Computed values

Q: What does r2SCAN+rVV10 give for palladium phosphide sulfide (PdPS) (space group Pbcn) (calculated at 300 K)?
A: The wavenumber below which vibrational modes carry 50% of the heat current is 54 cm-1 and the wavenumber below which vibrational modes carry 90% of the heat current is 124 cm-1.

Task: estimate the r2SCAN+rVV10 with HSE06 band edges result for hydrogen at an interstitial site (H_i) in Cd5TeS4 (space group I-4m2) (at the chemical potential limit most favorable to the defect).
Answer: E_form at the VBM (q = +1) 0.75 eV and E_form at the VBM (q = -1) 3.13 eV

Task: estimate the HSE06 result for a (10-11)-oriented RbTbSe2 surface (space group R-3m) (terminated by half a plane of Rb, with Se beneath, from the bulk band edges) (remark: 4f levels left out).
Answer: VBM depth below vacuum 4.69 eV

Task: estimate the r2SCAN result for YIrPtSi2 (space group P4/nmm).
Answer: electric field gradient (EFG) V_zz at yttrium nuclei 2.67 ×10²¹ V/m² and EFG asymmetry parameter η at the Y site 0.00

Q: What does r2SCAN give for CaMgAgIn (space group F-43m)?
A: The B_0 is 48 GPa.

Q: What does r2SCAN+rVV10 give for C6H4N2O7U (space group P212121)?
A: The electric field gradient (EFG) V_zz at uranium nuclei is 112 ×10²¹ V/m² and the EFG asymmetry parameter η at the U site is 0.17.

As measured, V3Ge (A15, Pm-3n) has a band gap of 0 eV (a metal, no gap).
Task: estimate the HISS+SOC result for V3Ge (space group Cmcm).
Answer: computed energy band gap 0.00 eV

Task: estimate the r2SCAN result for ScRh3Ge2 (space group P63/mmc).
Answer: number of electrons in occupied 4p states per Ge atom 2.8 and barycentre of the filled part of the Ge 4p band referenced to the Fermi energy -4.03 eV

Q: What does r2SCAN give for SrY2Mg3 (space group P4/mmm)?
A: The imaginary dielectric function ε_2 (interband only) at 3 eV is 9.1 and the imaginary dielectric function ε_2 (interband only) at 5 eV is 4.4.

Task: estimate the r2SCAN result for Ag2Cr2SiS6 (space group C2/m).
Answer: maximum spin moment within an atomic sphere 2.67 Bohr magnetons

Q: What does r2SCAN give for Y2Ni3RuGe4 (space group P-4m2)?
A: The number of electrons in occupied 4d states per Y atom is 2.1, the barycentre of the filled part of the Y 4d band referenced to the Fermi energy is -2.91 eV, the number of electrons in occupied 3d states per Ni atom is 8.9, the barycentre of the filled part of the Ni 3d band referenced to the Fermi energy is -2.30 eV, the number of electrons in occupied 4d states per Ru atom is 7.5 and the barycentre of the filled part of the Ru 4d band referenced to the Fermi energy is -2.51 eV.

Task: estimate the r2SCAN result for BaBe(PO4)F (space group Cc).
Answer: size of the Be NMR quadrupolar coupling C_Q 0.092 MHz, highest ν_NQR(Be) 0.047 MHz, electric field gradient (EFG) V_zz at phosphorus nuclei -1.71 ×10²¹ V/m², EFG asymmetry parameter η at the P site 0.03, electric field gradient (EFG) V_zz at fluorine nuclei 4.74 ×10²¹ V/m² and EFG asymmetry parameter η at the F site 0.08

Task: estimate the MACE-MPA-0 (machine-learned potential) result for Fe3GaCd2 (space group P4/mmm).
Answer: B_0 117 GPa

Q: What does PBEsol give for gallium antimonate (GaSbO4) (space group P1)?
A: The computed E_g (direct) is 0.536 eV.

Task: estimate the r2SCAN result for NaLi2PO4 (space group Pnma).
Answer: closest P–O contact distance 1.54 Å, closest Li–O contact distance 1.94 Å and closest Na–O contact distance 2.26 Å

Task: estimate the r2SCAN+rVV10 result for SrRuB (space group P4/nmm).
Answer: average Bader volume of Sr 31.8 Å^3, average Bader volume of Ru 19.6 Å^3 and average Bader volume of B 13.3 Å^3